Computed values

Crystal  Space group  Case  Theory  Result
MgHgCd2S4  I-42m  -  HSE06  theoretical min. direct gap 2.21 eV; theoretical band gap including spin-orbit coupling 2.20 eV
LaYAl2O6  Pmc21  (010) surface  r2SCAN  surface IP 6.33 eV
Zn₂La₂PSbO₂  P4mm  -1.5% uniaxial strain along [100]  r²SCAN+SOC  atomic volume 19.6 Å^3/atom
CrV₄Ti  P2₁/m  -  r2SCAN  Ti 3d PDOS per atom integrated over occupied states 3.0; barycentre of the filled part of the Ti 3d band referenced to the Fermi energy -1.63 eV; V 3d PDOS per atom integrated over occupied states 4.0; barycentre of the filled part of the V 3d band referenced to the Fermi energy -1.53 eV; Cr 3d PDOS per atom integrated over occupied states 5.1; barycentre of the filled part of the Cr 3d band referenced to the Fermi energy -1.97 eV
CaFI/In2Se3-oct vdW heterojunction  -  -  r²SCAN+rVV10 with HSE06 band edges  barrier height for electrons going from In₂Se₃-oct to CaFI 3.63 eV
MoZnF₆  C2/m  sheet, 1 layer  HSE06+SOC  highest spin magnetic moment among all atomic sites 1.735 μ_B; largest absolute orbital contribution to an atom's magnetic moment 0.126 μ_B
La2Bi2OS4F  P-4m2  -  r2SCAN  partial DOS of La 5d states at EF per eV and La atom 0.034; partial DOS of La 4f states at EF per eV and La atom 0.009; partial DOS of Bi 6s states at EF per eV and Bi atom 0.009; partial DOS of Bi 6p states at EF per eV and Bi atom 0.94; partial DOS of O 2p states at EF per eV and O atom 0.006; partial DOS of S 3p states at EF per eV and S atom 0.063
CePuPS  R3m  -  r2SCAN  atomic volume 23.9 Å^3/atom